A Te_O center in Rb5LiO2Te in P4/mmm was studied in r2SCAN+rVV10 with HSE06 band edges, where its transition level below conduction band (+1/0) equals 1.35 eV. Within r2SCAN with HSE06 band edges, a F_N center in Ba2BN2F in Pnma (site 4c at 0.31 0.25 0.74) is found to have a transition level below conduction band (+2/0) of 2.84 eV, a transition level above valence band (0/-1) of 3.30 eV and a transition level above valence band (-1/-2) of 3.64 eV. Within r2SCAN+rVV10 with HSE06 band edges, an Al_Ti center in Pb2Ti3O8 in C2/m (site 2a at 0 0 0) is found to have a transition level below conduction band (+1/-1) of 2.57 eV. Within r2SCAN with HSE06 band edges, a Mo_i center in carbon in Fd-3m is found to have a transition level below conduction band (+1/0) of 4.15 eV. Within r2SCAN+rVV10 with HSE06 band edges, a B_i center in h-boron nitride in P6_3/mmc (remark: The perfect crystal gains by a distortion that a defect or a carrier set off in another calculation, so it is probably unstable at 0 K, and these numbers are for the undistorted form) is found to have a transition level below conduction band (+3/+2) of 4.44 eV and a transition level below conduction band (0/-1) of 1.67 eV. Within HSE06, a V_Sr center in Sr2ScGaS5 in Cmc2_1 (site 4a at 0 0.12 0) (remark: further charges may be stable) is found to have a transition level below conduction band (+2/0) of 2.20 eV, a transition level above valence band (0/-2) of 1.09 eV and a transition level below conduction band (0/-2) of 1.84 eV. Within r2SCAN with HSE06 band edges, N on Zn's site in Ca2ZnN2 in I4/mmm (remark: further charges may be stable) is found to have a transition level below conduction band (+3/+1) of 1.29 eV. Within HSE06, a V_B center in Al2Sn(BO3)2F2 in I4_1/amd (remark: further charges may be stable) is found to have a transition level below conduction band (+1/-1) of 4.24 eV, a transition level above valence band (-1/-2) of 2.48 eV, a transition level below conduction band (-1/-2) of 2.85 eV, a transition level above valence band (-2/-3) of 3.49 eV and a transition level below conduction band (-2/-3) of 1.84 eV. N on O's site in Ba2TmNbO6 in Fm-3m was studied in r2SCAN with HSE06 band edges (remark: further charges may be stable; 4f levels left out), where its transition level below conduction band (+3/+2) equals 3.68 eV, its transition level above valence band (+2/0) equals 1.57 eV, its transition level below conduction band (+2/0) equals 2.92 eV, its transition level above valence band (0/-1) equals 1.74 eV and its transition level below conduction band (0/-1) equals 2.76 eV. A V_Ta center in Ca4Ta2O9 in P2_1/c (site 4e at 0.17 0.51 0.34) was studied in HSE06, where its transition level below conduction band (+3/+2) equals 5.06 eV, its transition level above valence band (0/-1) equals 1.56 eV, its transition level below conduction band (0/-1) equals 4.02 eV, its transition level above valence band (-1/-3) equals 2.65 eV and its transition level below conduction band (-1/-3) equals 2.93 eV. A Co_Te center in Bi3(TeO6)(BO3) in P6_3 was studied in r2SCAN with HSE06 band edges (remark: further charges may be stable), where its transition level below conduction band (+3/+2) equals 3.83 eV, its transition level above valence band (+2/+1) equals 0.55 eV, its transition level below conduction band (+2/+1) equals 3.48 eV, its transition level above valence band (+1/-1) equals 0.84 eV and its transition level below conduction band (+1/-1) equals 3.19 eV. Within r2SCAN with HSE06 band edges, O on N's site in BaZrN2 in P4/nmm (site 2c at 0.25 0.25 0.68) is found to have a transition level below conduction band (+1/0) of 0.00 eV. An O_i center in Te2SO7 in Pmn2_1 was studied in r2SCAN+rVV10 with HSE06 band edges (remark: The perfect crystal gains by a distortion that a defect or a carrier set off in another calculation, so it is probably unstable at 0 K, and these numbers are for the undistorted form), where its transition level below conduction band (+2/+1) equals 3.79 eV, its transition level above valence band (+1/0) equals 1.09 eV, its transition level below conduction band (+1/0) equals 3.36 eV, its transition level above valence band (0/-2) equals 1.67 eV and its transition level below conduction band (0/-2) equals 2.78 eV. Mn on Ti's site in BaTi4O9 in Pmmn (site 4e at 0.25 0.63 0.25) was studied in r2SCAN with HSE06 band edges (remark: further charges may be stable), where its transition level below conduction band (+1/0) equals 3.55 eV, its transition level above valence band (0/-1) equals 2.94 eV, its transition level below conduction band (0/-1) equals 1.49 eV, its transition level above valence band (-1/-2) equals 3.44 eV and its transition level below conduction band (-1/-2) equals 0.99 eV. Tm on Ba's site in hexagonal antiperovskite Ba3SbN in P63/mmc was studied in r2SCAN+rVV10 with HSE06 band edges (remark: further charges may be stable; 4f levels left out), where its transition level below conduction band (+1/0) equals 0.01 eV. Within DD-RSH-CAM, a Cr_Mg center in AgMg2AlSe4 in I-42m is found to have a transition level below conduction band (+1/0) of 3.37 eV and a transition level above valence band (0/-1) of 3.32 eV.